When V3Ta5N8 [Fmm2] is calculated with MACE-MPA-0 (machine-learned potential), the cell volume V (Z = 4) is 652.1 Å³.

We ran DFT-LDA on Ga4MgAgLa [P4/mmm] and found that its cell volume V is 139.9 Å³ and its number of atoms in the cell is 7.